According to r²SCAN+rVV10, monoclinic BaThTe4 (C2/m) has a C11 of 66.5 GPa, a C12 of 17.0 GPa, a C13 of 25.9 GPa, a C22 of 109 GPa, a C23 of 21.0 GPa and a C33 of 68.5 GPa.
According to DFT-r2SCAN, orthorhombic ordered Zr0.25Ti0.75N (Cmmm) has a C44 of 158 GPa, a C55 of 225 GPa and a C66 of 154 GPa.